Calculated properties

PBEsol + SOC gives WAlB (space group Cmcm) an intraband plasma frequency Ω$_{p}$ of 3.2 eV, a square root of the mean-square Fermi velocity of 0.49 ×10⁶ m/s, a D(E$_{F}$) including both spins of 0.19 per eV per atom, an EPC constant λ of 0.25, a transport electron-phonon coupling constant of 0.25 and a median phonon energy weighted by α_tr²F(ω)/ω of 20 meV. r2SCAN+U gives Cl 2p3/2 core electrons in TlCaCo$_{2}$Cl$_{8}$ (space group P$\bar{1}$, no. 2) a BE relative to the VBM of 198.15 eV. r2SCAN+U+rVV10 gives Cs$_{3}$Mn$_{2}$I$_{8}$ (space group R$\bar{3}$m, no. 166) a shortest Mn–I distance of 2.65 Å and a shortest Cs–I distance of 3.68 Å. r2SCAN+rVV10 gives an YIr$_{2}$(100)/Cu$_{2}$ZnGeSe$_{4}$(001) junction (remark: this method failed a lab check: work of separation) an interfacial work of separation of 2.27 J/m^2. DFT-r2SCAN predicts that ScNi$_{5}$ (space group P6/mmm, no. 191) has a Drude plasma energy ħΩ_p of 4.56 eV, an rms Fermi velocity ⟨v_F²⟩^(1/2) of 3.71 ×10⁵ m/s, a product of resistivity and mean free path of 9.91 ×10⁻¹⁶ Ω m², a lowest free-carrier plasma energy of 4.30 eV, a largest principal plasma frequency of 5.03 eV and a resistivity × MFP along the best axis of 7.87 ×10⁻¹⁶ Ω m². DFT-r2SCAN gives RbBiCr$_{2}$O$_{8}$ (space group Pnna, no. 52) a Bi quadrupolar coupling constant C$_{Q}$ (absolute value) of 194 MHz, a highest pure quadrupole resonance frequency of bismuth of 32.1 MHz, an EFG tensor eigenvalue V$_{zz}$ for Cr of 1.94 ×10²¹ V/m², a Cr quadrupolar asymmetry parameter η$_{Q}$ of 0.73, a Cr quadrupolar coupling constant C$_{Q}$ (absolute value) of 7.03 MHz and a highest pure quadrupole resonance frequency of chromium of 3.82 MHz. DFT-PBEsol predicts that Ca$_{2}$Al$_{3}$ (space group Fdd2, no. 43) has a bulk elastic modulus of 47 GPa. DFT-r2SCAN gives Co$_{2}$Ni$_{2}$Ga (space group R$\bar{3}$m, no. 166) an interband part of Im ε(ω) at a photon energy of 3 eV of 12 and an interband part of Im ε(ω) at a photon energy of 5 eV of 7.1. DFT-r2SCAN gives Ca$_{4}$UN$_{4}$ (space group C2/m, no. 12) a shortest U–N distance of 2.27 Å and a shortest Ca–N distance of 2.40 Å. DFT-r2SCAN gives BaLaCu$_{2}$Ge$_{2}$ (space group P$\bar{3}$m1, no. 164) a σ$_{abs}$/V for a small spherical nanoparticle in water at λ = 400–700 nm of 23 μm²/μm³ and a σ$_{abs}$/V for a small spherical nanoparticle in water at λ = 700–1350 nm of 5.6 μm²/μm³. r2SCAN + SOC gives conduction electrons in CuAuAl$_{2}$O$_{4}$ (space group P$\bar{6}$m2, no. 187) (remark: The undoped crystal's own electrons and holes change the coefficient by 10 μV/K or more up to 10¹⁸ per cm³ at 900 K, and the second set's often at heavier doping and lower temperature too. Those values hang on the gap, and on giving electrons and holes the same relaxation time. r2SCAN usually makes a gap too narrow. HSE06 gives these bands a gap of 2.11 eV) a Seebeck coefficient (1e+18 cm⁻³ doping, 600 K) of -576 μV K⁻¹, a Seebeck coefficient (1e+19 cm⁻³ doping, 600 K) of -379 μV K⁻¹, a Seebeck coefficient (1e+20 cm⁻³ doping, 600 K) of -192 μV K⁻¹ and a Seebeck coefficient (1e+21 cm⁻³ doping, 600 K) of -49 μV K⁻¹. r2SCAN+rVV10 gives a (0 1 0) slab of Cd$_{4}$ZnSe$_{5}$ (space group Cmc2$_{1}$, no. 36) an E$_{surf}$ of 0.44 J/m^2. r2SCAN+rVV10 with HSE06 band edges predicts that Ru(0001) deposited on KCl(110) (rock salt structure) has an electron injection barrier of 2.56 eV. r2SCAN+rVV10 predicts that a LaAsTe(001)/CaS(100) junction has an interfacial work of separation of 0.80 J/m^2, a shortest film–substrate distance of 2.97 Å and a dipole potential step across the interface of 0.73 eV. DFT-HSE06 predicts that Ga$_{4}$AlAsP$_{4}$ (space group R3m, no. 160) has a calculated E$_{g}$ (direct) of 2.199 eV and a hole conductivity effective mass (directional harmonic mean) of 0.249 m_0. DFT-r2SCAN gives Y2Rh3PdIn2 (space group P3m1) an elastic constant C$_{11}$ of 189 GPa, an elastic constant C$_{12}$ of 98.5 GPa, an elastic constant C$_{13}$ of 91.2 GPa, an elastic constant C$_{33}$ of 152 GPa, an elastic constant C$_{44}$ of 35.3 GPa and an elastic constant C$_{14}$ of 1.4 GPa. r2SCAN+rVV10 with HSE06 band edges predicts that Pmc21 AlGaN2(100) [wurtzite (11-20)] on Fd-3m Si(110) has a valence band step from Si to AlGaN$_{2}$ of -2.11 eV and a conduction band step from Si to AlGaN$_{2}$ of 1.16 eV. r2SCAN+rVV10 with HSE06 band edges predicts that a BaZrO$_{3}$(100)/BaMg$_{2}$P$_{2}$(10$\bar{1}$1) heterostructure has a valence band step from BaMg$_{2}$P$_{2}$ to BaZrO$_{3}$ of -3.00 eV and a conduction band step from BaMg$_{2}$P$_{2}$ to BaZrO$_{3}$ of -0.08 eV. DFT-r2SCAN gives Sn2AsP (space group R-3m) a color coordinate L* of 88, an a* coordinate in CIELAB color space of -3, a b* value of 0.00 and a chroma in the CIE L*a*b* colour space of 3. DFT-r2SCAN gives In$_{4}$Sn$_{3}$O$_{12}$ (space group P1, no. 1) a powder d$_{eff}$ of 0.37 pm/V, a maximum second-order NLO coefficient d for co-polarized fundamental and SH waves of 0.73 pm/V and a nonlinear optical Miller delta δ$_{M}$ of 0.009 pm/V. r2SCAN+U+rVV10 gives MnWO7Se (space group #14) a D$_{calc}$ of 5.62 g cm⁻³ and a formation energy with respect to competing phases of 59 meV/atom. DFT-r2SCAN gives K$_{2}$UO$_{2}$Se$_{2}$ (space group C2/m, no. 12) a m$_{h}$ at 5° to [001] of 2.0 m_0, a b-axis hole mass m$_{h}$,b of 4.7 m_0 and a hole eff. mass (5° from bc-plane normal) of 8.3 m_0. DFT-PBEsol predicts that Li2MnCl4 (space group I-4) (remark: without LO-TO splitting) has a highest-frequency Γ mode without LO–TO splitting of 390 1/cm. DFT-r2SCAN gives amorphous Fe–Zr–B (68 at.% Fe, 14 at.% Zr and 18 at.% B) (remark: a learned potential made the glass) a material density of 7.215 g cm⁻³ and a formation energy per atom (E$_{form}$) of -0.027 eV atom⁻¹.